triclinic C₃₆H₃₄N₄O₄ (P-1, No. 2)
functional: r2SCAN+rVV10
average QTAIM atomic volume of C: 9.9 Å^3
average QTAIM atomic volume of H: 6.2 Å^3
average QTAIM atomic volume of O: 14.6 Å^3
average QTAIM atomic volume of N: 13.5 Å^3

trigonal Ir-Co-Al compound Ir₂CoAl (P3m1, No. 156)
functional: r²SCAN
remark: doubtful
formation energy from the elements: -0.17 eV per atom